DFT results

When a dilute V impurity in L10 NiCu is calculated with r²SCAN (remark: it replaces Cu; with a chemical potential of 0.0 eV for the replaced atom), the heat of solution from its element is -1.23 eV.
We ran r²SCAN on Sc3TiAl8 (R3m, no. 160) and found that its nearest neighbours (Al–Al) is 2.62 Å, its nearest neighbours (Sc–Al) is 3.05 Å and its nearest neighbours (Ti–Al) is 3.08 Å.
When TiRhP (Pnma, no. 62) is calculated with r²SCAN, the elastic constant (C11) is 324 GPa, the elastic constant (C12) is 165 GPa, the elastic constant (C13) is 143 GPa, the elastic constant (C22) is 337 GPa, the elastic constant (C23) is 162 GPa and the elastic constant (C33) is 402 GPa.
We ran PBEsol on Nb2Ru3 (I4/mmm, no. 139) and found that its volume is 15.3 Å³ per atom.
We ran r²SCAN on Sr5Zn3 (P4/mmm, no. 123) and found that its resistivity rise at 300 K is 0.34 % per K, its resistivity at 77 K is 5.8 μΩ cm, its resistivity of 8nm wire along best of three axes at 300 K is 38 μΩ cm, its current weighted mean free path at 300 K is 8.1 nm, its Drude lifetime at 300 K is 13 fs and its electronic thermal conductivity by Wiedemann Franz at 300 K is 27 W/(m K).
When MgIn2Se4 (Fd-3m, no. 227) is calculated with HSE06, the calculated least direct gap is 1.84 eV, the calculated band gap with spin-orbit coupling is 1.73 eV and the calculated least direct gap with spin-orbit coupling is 1.73 eV.
We ran r²SCAN+rVV10 with HSE06 band edges on ScNbO4(010) (P2/c) covered by Mo2C(010) (Pbcn) (remark: this method failed a lab check: a barrier's change between two metals on one substrate) and found that its electron barrier is 1.23 eV and its hole barrier is 3.90 eV.
We ran r²SCAN on ZrAuZnSn (Pmmm, no. 47) and found that its field gradient Vzz (Zr) is 2.00 ×10²¹ V/m², its field gradient's asymmetry (Zr) is 0.65, its quadrupole coupling size (Zr) is 8.53 MHz, its highest NQR line (Zr) is 2.39 MHz, its field gradient Vzz (Zn) is 3.89 ×10²¹ V/m² and its field gradient's asymmetry (Zn) is 0.51.
When P63/mmc GaS(0001) on P-3m1 BaMg2Sb2(0001) is calculated with r²SCAN+rVV10 with HSE06 band edges, the valence offset (film less substrate) is -2.06 eV and the conduction offset (film less substrate) is -0.949 eV.
We ran r²SCAN on ordered Hf0.5Zr0.5O2 (I4_1md, no. 109) (remark: signs depend on the cell's orientation) and found that its second-harmonic coefficient (d33) is 0.06 pm/V and its second-harmonic coefficient (d31) is 0.04 pm/V.
We ran r²SCAN on Ag2Cr2SiS6 (C2/m) and found that its mean spins with what they induce (Cr) is 2.92 μB.
We ran r²SCAN on SrMg4AgIn2 (R-3m, no. 166) and found that its nearest neighbours (Mg–Ag) is 2.66 Å, its nearest neighbours (Mg–In) is 2.84 Å and its nearest neighbours (Sr–Mg) is 3.51 Å.
When monolayer GeI2 stacked on monolayer MgAl2S4 is calculated with HSE06 with r²SCAN's spin-orbit shift, the calculated lower sheet's gap is 3.02 eV and the calculated upper sheet's gap is 2.66 eV.
We ran r²SCAN on the (211) surface of Rh3Si7 (Im-3m) and found that its work function is 4.75 eV.
When the (100) surface of BaNiO2 (Cmcm) (14.1 Å film) is calculated with HSE06, the calculated band gap is 1.68 eV.
We ran r²SCAN+rVV10 on SnSeCNF (Pnma, no. 62) and found that its mean electron mass is 0.77 electron masses.
We ran PBEsol on Si2CGe (P-4m2) (at 10 GPa) and found that its resistivity times mean free path, ρλ (in the basal plane) is 14.79 10⁻¹⁶ Ω m² and its resistivity times mean free path, ρλ (along c) is 42.73 10⁻¹⁶ Ω m².
When Ba4Cu3Mn2O4S4 (Ibam) (double counting: following, bands: r2scan, kelvin: 600) is calculated with r²SCAN+DMFT at 600 K, paramagnetic, with an assumed rate for phonons, the paramagnet's resistivity at 600 K by DMFT is 2060 μΩ cm and the paramagnet's Seebeck coefficient at 600 K by DMFT is -1.5 μV/K.
We ran r²SCAN on Ba2CaPt7B2 (R-3m) and found that its reflectance (450 nm) is 46 %, its reflectance (550 nm) is 49 %, its reflectance (633 nm) is 57 % and its reflectance (650 nm) is 58 %.
We ran r²SCAN on Zr8Co3Cu (C222, no. 21) and found that its net moment is 0.10 μB per atom.
We ran PET-OMAD-S (machine-learned potential) on ordered K0.5Li0.5CuBr2 (I222, no. 23) and found that its volume is 26.7 Å³ per atom.
When interstitial tellurium (Te_{i}) in ordered Hg0.5Zn0.5Te (P-4m2, no. 115) is calculated with HSE06, the transition level above valence band (+1/0) is 0.36 eV and the transition level below conduction band (+1/0) is 0.61 eV.
When electrons trapped by the film itself in amorphous MgAl2O4 (mean over sites) is calculated with HSE06 (remark: this method failed its lab check; a learned potential made the glass), the effective correlation energy U (charge -1) is -0.34 eV.
We ran r²SCAN+rVV10 on ZnTe(110) (F-43m) covered by CdZnTe2(112) (P-4m2) [zincblende (110)] and found that its work of separation is 0.84 J/m², its shortest distance across is 2.62 Å and its interface dipole is -0.01 eV.
When ordered Cd0.25Hg0.375Zn0.375S (P3m1, no. 156) is calculated with PBEsol, the lowest optical phonon at the zone centre (negative if imaginary) is 18.27 cm⁻¹, the mean lattice thermal conductivity at 300 K is 1.714 W/(m K), the lattice thermal conductivity across the c axis at 300 K is 2.065 W/(m K) and the mean lattice thermal conductivity at 300 K with a single isotope of each element is 1.746 W/(m K).
When a vacancy on the oxygen sublattice (V_{O}) in CsTaB2O6 (Pmn2_1, no. 31) (lattice site 2a (0 0.04 0.38), growth environment most favourable for its incorporation) is calculated with r²SCAN with HSE06 band edges (remark: further charges may be stable), the formation energy with Fermi level in mid gap is -1.21 eV.
When ZnY2 (P4/mmm) is calculated with HSE06 (remark: doubtful: it includes the strain energy of another functional's geometry), the energy of formation is -0.25 eV per atom.
When Hf3NiIr2GaAl2 (Amm2) is calculated with r²SCAN, the states at Fermi level with spin-orbit coupling is 0.23 per eV per atom.
We ran r²SCAN on TiW7 (P4/mmm, no. 123) and found that its phonon energy below which half of the resistivity at 77 K lies is 20 meV.
When ordered Mg0.5Cd0.5S (R-3m, no. 166) is calculated with r²SCAN, the hole mass (in the ab plane) is 1.2 m_e and the hole mass (along c) is 1.0 m_e.
We ran HSE06 with spin–orbit coupling on HfPdSi (Pnma) and found that its undoped carriers of each sign (300 K) is 9.9e+19 per cm³, its undoped carriers of each sign (600 K) is 1.4e+20 per cm³ and its undoped carriers of each sign (900 K) is 2.2e+20 per cm³.
When RbRuBrCl6 (P1) is calculated with HSE06, the calculated band gap is 1.72 eV.